monoclinic C11H16O8 (space group No. 4) by r2SCAN+rVV10 shifted to the HSE06 gap -> photon energy at which the direct absorption coefficient reaches 1 μm⁻¹ 4.86 eV, theoretical absorption onset energy minus bandgap 0.65 eV, photon energy at which the direct absorption coefficient reaches 10 μm⁻¹ 5.63 eV, coefficient of direct absorption for 589 nm light 0.00 per μm, ideal PCE at 0.5 μm absorber thickness (direct transitions only) 0.0 %